{"formula": "CaCoTa2N4", "sg": "Cmcm", "xc": "r²SCAN", "mean Bader charge on calcium atoms [e]": 1.48, "mean Bader charge on cobalt atoms [e]": 0.64, "mean Bader charge on tantalum atoms [e]": 2.33, "mean Bader charge on nitrogen atoms [e]": -1.70}
{"formula": "trigonal Mg4Bi2O9", "sg": "P-3c1", "case": "nickel-for-magnesium substitution (Ni(Mg)), Wyckoff position 4d (1/3, 2/3, 0.02)", "xc": "r2SCAN with HSE06 band edges", "unpaired-electron count n_unp at a net charge of +2": 0.00, "unpaired-electron count n_unp at a net charge of +1": 1, "unpaired-electron count n_unp at a net charge of 0": 2}
{"formula": "cubic ordered Hg0.75Zn0.25S", "sg": "P-43m", "case": "vacant sulfur site (Va(S)), at the defect's most favorable μ limit", "xc": "r2SCAN+rVV10 with HSE06 band edges", "defect formation energy at the valence band maximum (q = +2) [eV]": -0.31, "defect formation energy at the valence band maximum (q = 0) [eV]": 1.03, "defect formation energy at the valence band maximum (q = -1) [eV]": 2.79, "defect formation energy at the valence band maximum (q = -2) [eV]": 4.08}
{"formula": "tetragonal MoHf4Ge3", "sg": "I4/mcm", "xc": "r²SCAN", "5d-projected local density of states at the Fermi level per eV per hafnium atom": 0.45, "4d-projected local density of states at the Fermi level per eV per molybdenum atom": 0.56, "4s-projected local density of states at the Fermi level per eV per germanium atom": 0.009, "4p-projected local density of states at the Fermi level per eV per germanium atom": 0.068}
{"formula": "ZnY2SnN4", "sg": "I-42m", "xc": "r²SCAN", "hole conductivity effective mass (directional harmonic mean) [m_0]": 2.371}
{"formula": "orthorhombic In4Pd2Y5(1 0 0) slab", "sg": "Pbam", "case": "Y-terminated, with In beneath", "xc": "r²SCAN", "γ_surf [J/m^2]": 1.20}
{"formula": "monoclinic PtMgBi2O6", "sg": "P21/c", "xc": "r²SCAN", "mean Bader charge on bismuth atoms [e]": 1.94, "mean Bader charge on magnesium atoms [e]": 1.76, "mean Bader charge on platinum atoms [e]": 1.57, "mean Bader charge on oxygen atoms [e]": -1.20}
{"formula": "tetragonal PtRuY2", "sg": "P4/mmm", "xc": "r²SCAN", "Im ε_inter at ħω = 3 eV": 9.5, "Im ε_inter at ħω = 5 eV": 8.6}
{"formula": "NP-SnPtLa(0 0 1) slab", "case": "La-terminated, with PtSn beneath", "xc": "r²SCAN", "γ_surf [J/m^2]": 1.19}
{"formula": "orthorhombic Zn2Ag7Mg2", "sg": "Imm2", "xc": "r²SCAN", "4d-projected local density of states at the Fermi level per eV per silver atom": 0.031, "3d-projected local density of states at the Fermi level per eV per zinc atom": 0.004}
{"formula": "tetragonal PdRh6Fe", "sg": "P4/mmm", "xc": "r²SCAN", "product of resistivity and electron mean free path along the least favourable axis [×10⁻¹⁶ Ω m²]": 10.6}
{"formula": "orthorhombic AlY3Te6", "sg": "Cmc21", "xc": "r2SCAN+rVV10", "electric field gradient Vzz at Al [×10²¹ V/m²]": 0.95, "asymmetry parameter of the electric field gradient at Al": 0.47, "modulus of the aluminum nuclear quadrupole coupling e²Qq/h [MHz]": 3.37, "highest zero-field quadrupole resonance frequency of the Al nuclei [MHz]": 0.973}